{"compound": "CrF3", "space_group": "C2/m, no. 12", "method": "r2SCAN+U+rVV10", "in-plane mh* [m₀]": 11, "density of states effective mass of holes [m₀]": 13, "effective valence band density of states (300 K) [cm⁻³]": 1.1e+21, "spacing between the uppermost valence band and the next one of like spin [eV]": 0.02, "energy distance to the opposite-spin VBM [eV]": 2.34}